Calculated properties

formula	space group	case	measured	theory	result
Ti₃O₃N₂	Cmc2₁, No. 36	evaluated at temperature T = 300 K	-	r2SCAN	lattice heat conductivity 8.3 W m⁻¹ K⁻¹; phonon thermal conductivity of the isotopically pure crystal 8.4 W m⁻¹ K⁻¹; phonon thermal conductivity κph in grains of size 100 nm 5.2 W m⁻¹ K⁻¹; lattice contribution to the thermal diffusivity 3.2 mm²/s; volumetric specific heat at constant volume 2.61 MJ/(m³ K); heat-capacity-weighted anharmonic phonon linewidth as a percentage of frequency 2.7
FeSnSbO6	P42nm	at 600 K	-	r2SCAN+U	lattice heat conductivity 11 W m⁻¹ K⁻¹; phonon thermal conductivity of the isotopically pure crystal 11 W m⁻¹ K⁻¹; phonon thermal conductivity κph in grains of size 100 nm 7.3 W m⁻¹ K⁻¹; lattice contribution to the thermal diffusivity 3.2 mm²/s; volumetric specific heat at constant volume 3.32 MJ/(m³ K); heat-capacity-weighted anharmonic phonon linewidth as a percentage of frequency 2.4
BaSr₂Te₃	P3̄m1, No. 164	evaluated at temperature T = 300 K	-	r2SCAN+rVV10	lattice heat conductivity 6.8 W m⁻¹ K⁻¹; phonon thermal conductivity of the isotopically pure crystal 7.0 W m⁻¹ K⁻¹; phonon thermal conductivity κph in grains of size 100 nm 4.8 W m⁻¹ K⁻¹; lattice contribution to the thermal diffusivity 6.5 mm²/s; volumetric specific heat at constant volume 1.04 MJ/(m³ K); heat-capacity-weighted anharmonic phonon linewidth as a percentage of frequency 0.86
FeTi₄(PO₄)₆	P1̄, No. 2	evaluated at temperature T = 300 K	-	r2SCAN+U	a-axis lattice thermal conductivity 2.1 W m⁻¹ K⁻¹; lattice thermal conductivity along the b axis 2.1 W m⁻¹ K⁻¹; c-axis lattice thermal conductivity 2.0 W m⁻¹ K⁻¹
La3CuO2S3	Pnma	at 300 K	-	r2SCAN	lattice heat conductivity 3.0 W m⁻¹ K⁻¹; phonon thermal conductivity of the isotopically pure crystal 3.0 W m⁻¹ K⁻¹; phonon thermal conductivity κph in grains of size 100 nm 2.1 W m⁻¹ K⁻¹; lattice contribution to the thermal diffusivity 1.6 mm²/s; volumetric specific heat at constant volume 1.94 MJ/(m³ K); heat-capacity-weighted anharmonic phonon linewidth as a percentage of frequency 2.6
Gd₂IrO₆	P2₁2₁2₁, No. 19	evaluated at temperature T = 300 K	-	r2SCAN	a-axis lattice thermal conductivity 3.8 W m⁻¹ K⁻¹; lattice thermal conductivity along the b axis 3.9 W m⁻¹ K⁻¹; c-axis lattice thermal conductivity 3.5 W m⁻¹ K⁻¹
B3 BeS	-	evaluated at temperature T = 600 K	-	r2SCAN	lattice heat conductivity 62 W m⁻¹ K⁻¹; phonon thermal conductivity of the isotopically pure crystal 64 W m⁻¹ K⁻¹; phonon thermal conductivity κph in grains of size 100 nm 34 W m⁻¹ K⁻¹; lattice contribution to the thermal diffusivity 24 mm²/s; volumetric specific heat at constant volume 2.63 MJ/(m³ K); heat-capacity-weighted anharmonic phonon linewidth as a percentage of frequency 0.89
Al₁₁O₁₅N	P1, No. 1	evaluated at temperature T = 300 K	-	r2SCAN	lattice heat conductivity 28 W m⁻¹ K⁻¹; phonon thermal conductivity of the isotopically pure crystal 29 W m⁻¹ K⁻¹; phonon thermal conductivity κph in grains of size 100 nm 13 W m⁻¹ K⁻¹; lattice contribution to the thermal diffusivity 10 mm²/s; volumetric specific heat at constant volume 2.86 MJ/(m³ K); heat-capacity-weighted anharmonic phonon linewidth as a percentage of frequency 0.72
Ca3MgSn2	Ibam	at 600 K	-	r2SCAN	lattice heat conductivity 1.1 W m⁻¹ K⁻¹; phonon thermal conductivity of the isotopically pure crystal 1.1 W m⁻¹ K⁻¹; phonon thermal conductivity κph in grains of size 100 nm 0.88 W m⁻¹ K⁻¹; lattice contribution to the thermal diffusivity 0.80 mm²/s; volumetric specific heat at constant volume 1.34 MJ/(m³ K); heat-capacity-weighted anharmonic phonon linewidth as a percentage of frequency 4.8
MgPtTeO₆	P4₂nm, No. 102	evaluated at temperature T = 300 K	-	r2SCAN	lattice heat conductivity 28 W m⁻¹ K⁻¹; phonon thermal conductivity of the isotopically pure crystal 28 W m⁻¹ K⁻¹; phonon thermal conductivity κph in grains of size 100 nm 13 W m⁻¹ K⁻¹; lattice contribution to the thermal diffusivity 10 mm²/s; volumetric specific heat at constant volume 2.70 MJ/(m³ K); heat-capacity-weighted anharmonic phonon linewidth as a percentage of frequency 0.68
La₂TeS₂	P3̄m1, No. 164	evaluated at temperature T = 600 K	-	r2SCAN+rVV10	lattice heat conductivity 2.3 W m⁻¹ K⁻¹; phonon thermal conductivity of the isotopically pure crystal 2.3 W m⁻¹ K⁻¹; phonon thermal conductivity κph in grains of size 100 nm 1.8 W m⁻¹ K⁻¹; lattice contribution to the thermal diffusivity 1.7 mm²/s; volumetric specific heat at constant volume 1.36 MJ/(m³ K); heat-capacity-weighted anharmonic phonon linewidth as a percentage of frequency 2.9
h-BN	P63/mmc	at 300 K	thermal conductivity 0.2 W/(cm K) (hexagonal, ceramic, 293 K, hot-pressed)	r2SCAN+rVV10	lattice heat conductivity 240 W m⁻¹ K⁻¹; phonon thermal conductivity of the isotopically pure crystal 290 W m⁻¹ K⁻¹; phonon thermal conductivity κph in grains of size 100 nm 110 W m⁻¹ K⁻¹; lattice contribution to the thermal diffusivity 130 mm²/s; volumetric specific heat at constant volume 1.82 MJ/(m³ K); heat-capacity-weighted anharmonic phonon linewidth as a percentage of frequency 0.43